First-principles data

NaCuSe [P4/nmm, #129] by r²SCAN+rVV10 -> magnetic moment 0.00 μB per formula unit